First-principles data

tellurium(II) iodide (TeI2) (P42/mnm) | diffusion Monte Carlo on cohesion (with LDA's fixed nodes, against r2SCAN+rVV10) | DMC correction to the cohesive energy -0.15 eV per atom
MgIBr (P3m1) | diffusion Monte Carlo on cohesion (with LDA's fixed nodes, against r2SCAN+rVV10) | DMC correction to the cohesive energy -0.11 eV per atom